[PBEsol] Ti4CO5 (C2/m), (100) surface, 12.2 Å film: calculated band gap E_g = 0.00 eV
[r2SCAN+rVV10] InGaSb₂(112) [zincblende (110)]/cubic ZrO₂(110) interface: work of separation W_sep = 0.818 J m-2, minimum distance across the interface d_min = 2.05 Å, interface dipole barrier = 1.35 eV
[r2SCAN+rVV10] rhombohedral HoNaSe₂ (R3̄m), at a temperature of 600 K: cutoff frequency for 50% of the phonon heat transport = 64 cm⁻¹, cutoff frequency for 90% of the phonon heat transport = 136 cm⁻¹
[r2SCAN] titanium dioxide-B, at a temperature of 300 K: 50% thermal conductivity accumulation frequency at 100 nm grain size = 102 cm⁻¹, 90% thermal conductivity accumulation frequency at 100 nm grain size = 348 cm⁻¹
[r2SCAN+rVV10] PdCoO₂(0001)/FeSi₂(201) interface (remark: this method failed a lab check: work of separation): work of separation W_sep = 4.75 J m-2
[HSE06] monoclinic Cs₂F₃Li (C2/m): calculated direct gap E_g^dir = 8.09 eV, calculated fundamental gap including spin–orbit effects = 8.01 eV
[r2SCAN with HSE06 band edges] tetragonal Cu₂La₂O₂STe (P4mm), V_Cu: charge-state transition level (0/−1) referenced to the VBM = 0.03 eV, charge-state transition level (0/−1) under the CBM = 2.27 eV
[PBEsol+DMFT at 600 K with a fixed double counting] hexagonal Al₃C₃Ti (P6₃/mmc): magnetic-ion PDOS normalized to the total DOS at the poorer DMFT gap edge (0 when the gap is absent or determined by a wide band) = 0.00 %
[r2SCAN+rVV10] orthorhombic BiMgSbSr₂ (Cmc2₁): V_zz at the Mg nucleus = -0.88 ×10²¹ V/m², EFG asymmetry parameter η at the Mg site = 0.86, magnitude of C_Q(Mg) = 4.26 MHz, highest NQR transition frequency for Mg = 1.15 MHz, V_zz at the Bi nucleus = -22.6 ×10²¹ V/m², EFG asymmetry parameter η at the Bi site = 0.95
[r2SCAN+DMFT at 600 K with a fixed double counting] Nb3V2Mn7 (P4/mmm): magnetic-ion PDOS normalized to the total DOS at the poorer DMFT gap edge (0 when the gap is absent or determined by a wide band) = 0.00 %
[SevenNet-l3i5 (machine-learned potential)] hexagonal N₃NbTa₂ (P6₃/mmc), Ti_Ta, site fraction 1/16: substitutional energy = -1.21 eV
[r2SCAN] hexagonal CKO₅Pu (P6₃/mmc): lattice vibrational free energy at 50 K = 83 meV/atom, lattice vibrational free energy at 100 K = 81 meV/atom, lattice vibrational free energy at 200 K = 68 meV/atom, lattice vibrational free energy at 298 K = 48 meV/atom, lattice vibrational free energy at 600 K = -46 meV/atom, lattice vibrational free energy at 1000 K = -223 meV/atom
[r2SCAN] monoclinic magnesium sesquicarbide (Mg₂C₃) (C2/m), (001) slab, outermost layer Mg, subsurface C, from the bulk band edges: conduction band minimum below the vacuum level = 1.10 eV
[r2SCAN] rhombohedral CuPd₂Sn₄ (R3̄m): density = 8.58 g/cm^3, formation energy ΔE_cp relative to the most competing phases = 26 meV/atom, cohesive energy per atom = 3.85 eV/atom, density of states at the Fermi level = 0.38 per eV per atom
[AM05] cubic NO₃Sc₄ (Pm3̄m): average volume per atom = 10.9 Å³/atom
[HSE06] rhombohedral AuO₂Sm (R3̄m): largest atomic spin magnetic moment = 5.019 Bohr magnetons